DFT results

Task: estimate the r2SCAN+rVV10 result for GaLaMg [P-62m].
Answer: net magnetic moment μ 0.00 Bohr magnetons per atom

Task: estimate the SCAN result for WV3O8 [P2/m] (+2.4% shear strain between [010] and [001]).
Answer: net magnetic moment μ 0.35 Bohr magnetons per atom

Q: What does DFT (r2SCAN) give for K2Pd [I4/mmm]?
A: The net magnetic moment μ is 0.00 Bohr magnetons per atom.

Q: What does DFT (r2SCAN) give for IP7Sr2 [P213]?
A: The net magnetic moment μ is 0.00 Bohr magnetons per atom.

Task: estimate the DFT (r2SCAN) result for NaSrCdAlS4 [Pc].
Answer: net magnetic moment μ 0.00 Bohr magnetons per atom

Task: estimate the r2SCAN+U result for Co2P2O7·2H2O [P21/c].
Answer: net magnetic moment μ 0.00 Bohr magnetons per atom

Task: estimate the DFT (r2SCAN) result for Co3Rh [Pmmn].
Answer: net magnetic moment μ 1.61 Bohr magnetons per atom

Task: estimate the HSE06+D3 result for Eu3S9Sb4 [Pnma].
Answer: net magnetic moment μ 1.31 Bohr magnetons per atom

Q: What does DFT (r2SCAN) give for NaPd4Si4Sr [P4/mmm]?
A: The net magnetic moment μ is 0.00 Bohr magnetons per atom.

Task: estimate the BLYP result for the (100) surface of TiMnSb [P4/nmm] (10.2 Å film) (remark: doubtful).
Answer: net magnetic moment μ 0.15 Bohr magnetons per atom

Task: estimate the DFT (r2SCAN) result for CoNi2 [Cmcm].
Answer: net magnetic moment μ 1.12 Bohr magnetons per atom

Task: estimate the DFT (r2SCAN) result for Ca4FO12P3Sr [P21/m].
Answer: net magnetic moment μ 0.00 Bohr magnetons per atom